Within HSEsol, Ba3WO6 (Fm-3m) is found to have a magnetic moment of 0.00 μB per formula unit.